Within r²SCAN, Nd2Cu2O5 [Pbam] is found to have an elastic constant (C44) of 63.3 GPa, an elastic constant (C55) of 79.8 GPa and an elastic constant (C66) of 81.1 GPa.
Within HSE06, Tl3YS3 [P21/m] is found to have a volume of 30.3 Å³/atom.
La3Y2LuSb3As3 [Cm] was studied in MACE-MPA-0 (machine-learned potential), where its lowest optical phonon at the zone centre (negative if imaginary) equals 70.04 cm⁻¹.
Ru3IrGa4 [Pmmm] was studied in r²SCAN, where its plasma frequency equals 6.32 eV, its rms Fermi velocity equals 5.34 ×10⁵ m/s, its resistivity times mean free path equals 8.37 ×10⁻¹⁶ Ω m², its lowest plasma frequency equals 5.60 eV, its highest plasma frequency equals 6.73 eV and its resistivity times mean free path along best axis equals 6.67 ×10⁻¹⁶ Ω m².
Within r2SCAN+U, CrTi3Sb2(PO4)6 [P1] is found to have a field gradient Vzz (Cr) of 0.54 ×10²¹ V/m², a field gradient's asymmetry (Cr) of 0.89, a quadrupole coupling size (Cr) of 1.97 MHz and a highest NQR line (Cr) of 1.11 MHz.
Holes in In2TeS2 [I41md] was studied in HSE06 with spin–orbit coupling, where its Seebeck coefficient at 600 K (doping 1e+18 per cm³) equals 724 μV/K, its Seebeck coefficient at 600 K (doping 1e+19 per cm³) equals 526 μV/K, its Seebeck coefficient at 600 K (doping 1e+20 per cm³) equals 332 μV/K and its Seebeck coefficient at 600 K (doping 1e+21 per cm³) equals 153 μV/K.
TiRu2Al3 [P4/mmm] was studied in vdW-DF-cx, where its density of states within about 0.2 eV of the Fermi level equals 0.743 states/eV per atom.
tetragonal Sm2O2Te(102) on top of trigonal Ge2As2Te5(0001) was studied in r2SCAN+rVV10 with HSE06 band edges (remark: 4f levels left out), where its valence offset (film less substrate) equals 0.26 eV and its conduction offset (film less substrate) equals 1.84 eV.
Within LDA, Ag3VTe4 [P-43m] is found to have a lowest optical phonon at the zone centre (negative if imaginary) of 38.52 cm⁻¹.
Within r2SCAN+rVV10, InSbBr6 [C2] is found to have a hole density of states mass of 3.7 m_e, an effective density of valence states at 300 K of 1.8e+20 per cm³ and a distance to the next valence band of 0.86 eV.
CoNi9Al2 [P-1] was studied in r²SCAN, where its nearest neighbours (Ni–Al) equals 2.43 Å, its nearest neighbours (Ni–Ni) equals 2.43 Å and its nearest neighbours (Co–Ni) equals 2.45 Å.
Within r2SCANh, cementite (iron carbide) is found to have a net moment of 2.02 μB/atom. When Fe3C (Pnma) is measured, the saturation moment per atom is 1.2 μB (cementite, 291 K, average per Fe atom at 18 C).
Nb4CuSi(100) [P4/mcc] was studied in BEEF-vdW, on RPBE's structures, where its adsorption energy of H by BEEF-vdW equals -0.89 eV.
Within HSE06, a F atom occupying an O lattice site neighboring a Zr atom occupying a La lattice site (FO–ZrLa) in A-type lanthanum oxide is found to have a binding energy (positive if they attract) (Fermi level at the host's own trapped hole's level) of 0.05 eV and a binding energy (positive if they attract) (Fermi level at mid-gap) of 0.05 eV.
YMn6Ga2Sn4 [P6/mmm] was studied in r2SCAN with spin–orbit coupling, where its orbital moments (spins along c, Y) equals -0.004 μB.
Within r²SCAN, Lu2TeH4 [R-3m] is found to have a mean electron mass of 0.66 m_e.
PdGeS [Pca21] (300 K) was studied in r²SCAN, where its lattice thermal conductivity equals 17 W/(m K), its isotopically pure lattice thermal conductivity equals 18 W/(m K), its lattice thermal conductivity in 100 nm grains equals 8.2 W/(m K), its lattice thermal diffusivity equals 8.0 mm²/s, its isochoric heat capacity equals 2.18 MJ/(m³ K) and its heat capacity weighted anharmonic linewidth percent of frequency equals 0.42.
Within MACE-MPA-0 (machine-learned potential), MoNi2 [P6/mmm] is found to have an elastic constant C44 of 59.98 GPa, a Poisson's ratio (Hill average) of 0.342, a longitudinal speed of sound in a polycrystal of 6.321 km/s, a transverse speed of sound in a polycrystal of 3.100 km/s and an elastic Debye temperature of 448.6 K.
Within r²SCAN, Ti4CAs2P [P-3m1] is found to have an interband ε2 (3 eV) of 14 and an interband ε2 (5 eV) of 12.
Within r²SCAN, an Er atom occupying a vanadium lattice site (Er_V) in scheelite-type lutetium orthovanadate [I41/a] (1 out of 8) is found to have a net spin moment of the cell of 5 μB and a largest spin moment on one atom of 3.212 μB.
BaZnOSe [P3m1] was studied in r²SCAN, where its theoretical band gap equals 2.43 eV.
Cs2RbPb2Cl7 [I4/mmm] was studied in HSE06, where its theoretical least direct gap equals 3.17 eV, its theoretical band gap with spin-orbit coupling equals 2.13 eV and its theoretical least direct gap with spin-orbit coupling equals 2.13 eV.
Within r²SCAN, Cu3GaSe4 [I-42m] is found to have a shear modulus of 20 GPa and a Young's modulus of 55 GPa.
Within r2SCAN+U, YNiF5 [C2/c] is found to have a distance to the next valence band of its spin of 0.00 eV.
Within r²SCAN, Ruddlesden–Popper Li2SrNb2O7 [I4/mmm] is found to have a bulk modulus of 115 GPa.
Mn3O4F2 [P-1] was studied in r2SCAN+U, where its theoretical band gap equals 0.97 eV.
BaCd2O3 [Immm] was studied in Hartree-Fock+SOC, where its lowest optical phonon at the zone centre (negative if imaginary) equals -196.3 cm⁻¹.
LuTiO3 [Cc] was studied in r2SCAN+U, where its bulk over shear modulus equals 2.03, its longitudinal sound speed equals 6.14 km/s, its transverse sound speed equals 3.34 km/s, its mean sound speed equals 3.73 km/s, its Debye temperature equals 482 K and its minimum lattice thermal conductivity equals 1.3 W/(m K).
A Li atom occupying a Zn lattice site (LiZn) in MgZnSe2 [I-42d] was studied in r2SCAN+rVV10 with HSE06 band edges (remark: further charges may be stable), where its zero phonon line (electron capture at charge 0) equals 2.45 eV, its relaxation energy (electron capture at charge 0) equals 0.60 eV, its mean phonon energy (electron capture at charge 0) equals 28 meV, its lower bound on the Huang Rhys factor (electron capture at charge 0) equals 21.9, its classical barrier to nonradiative capture (electron capture at charge 0) equals 1.42 eV and its emission peak if radiative (electron capture at charge 0) equals 1.85 eV.
Within PET-OMat-S (machine-learned potential), GaAl2N3 [I-4m2] is found to have a volume of 11.0 Å³/atom.
Ag2HgSnS4 [I-42m] (-1% strain applied along the [001] axis) was studied in r²SCAN, where its lowest optical phonon at the zone centre (negative if imaginary) equals 22.82 cm⁻¹.
Within r2SCAN+rVV10, TlAuS2 [P4/mbm] is found to have a volume of 24.2 Å³/atom.